Computed values

crystal  space group  theory  remark  result
Ga1 In1 N4 Y2  No. 160  PBEsol  -  unit cell volume (hexagonal axes) 375.0 Å³; number of atoms in the cell 24
C4 Ta3 W1  No. 221  PBEsol  -  unit cell volume 86.01 Å³; number of formula units Z 1
C10H4Cl2N4Se4  No. 14  PET-OMat-S+D3(BJ) (machine-learned potential)  doubtful: it relaxed to a cell whose proportions differ from the given one's by over 8%  unit cell volume 684.5 Å³; number of formula units Z 2
Mn2 Sb1 Ti1  No. 225  PET-OMat-S (machine-learned potential)  -  unit cell volume (16 atoms) 225.2 Å³
Cs6 Ga1 Sb3  No. 194  HSE06+D3  -  unit cell volume (20 atoms) 830.2 Å³; volume per atom 41.51 Å³
Ba31 N1 O31 Y1  No. 12  PBEsol  -  unit cell volume (Z = 2) 2627 Å³
As1 Mn1 Ni1  No. 189  r2SCAN+rVV10  -  unit cell volume (Z = 3) 121.3 Å³
N2 Ti1 Zr1  No. 12  r²SCAN  -  unit cell volume 174.5 Å³; number of atoms in the cell 16
Na2Li5Sn4  R-3m  r²SCAN  -  unit cell volume (hexagonal axes, Z = 6) 1533 Å³
Ca1 Pb2 Te3  No. 164  PBEsol  -  unit cell volume 197.5 Å³; number of atoms in the cell 6; volume per atom 32.92 Å³
As1 Co1 Cu1 Sb1  No. 156  PET-OMat-S (machine-learned potential)  -  unit cell volume 66.68 Å³; number of atoms in the cell 4
Cu1 Pt8  No. 139  vdW-DF3-opt1  -  unit cell volume 267.3 Å³; number of formula units Z 2; volume per atom 14.85 Å³
Au1 Hf2 Pt3 Zr2  No. 42  r²SCAN  -  unit cell volume (32 atoms) 609.1 Å³
Heusler ScAu2In  -  r²SCAN  -  unit cell volume 305.9 Å³; number of formula units Z 4
Ag1 Mg4 Sc1  No. 123  r2SCAN+rVV10  -  unit cell volume (6 atoms) 125.9 Å³
caesium tribromide (CsBr3)  No. 166  HSE06  -  unit cell volume (hexagonal axes) 482.0 Å³; number of formula units Z 3
Al2 As1 Ga1 P2  No. 156  GFN1-xTB (tight binding)  -  unit cell volume (6 atoms) 131.3 Å³; volume per atom 21.88 Å³
Ba1 Ca2 N4 W1  No. 31  r²SCAN  -  unit cell volume 294.7 Å³; number of formula units Z 2
HfVS4  P2/m  PBE+D3(BJ)  -  unit cell volume 112.6 Å³; number of atoms in the cell 6
ZnIn2Te4  I-4  r2SCAN+D4  -  unit cell volume (Z = 2) 472.1 Å³; volume per atom 33.72 Å³
Ca3 N2 P2 Sr3  No. 155  PBEsol  -  unit cell volume (hexagonal axes) 677.4 Å³; number of atoms in the cell 30
SrCuSb  P63/mmc  r²SCAN  -  unit cell volume 156.6 Å³; number of formula units Z 2
Cl6 Li1 Na2 Sc1  No. 146  r²SCAN  -  unit cell volume (hexagonal axes) 690.6 Å³; number of formula units Z 3; volume per atom 23.02 Å³
Cd2SSe  I41/amd  TM  -  unit cell volume 340.2 Å³; number of formula units Z 4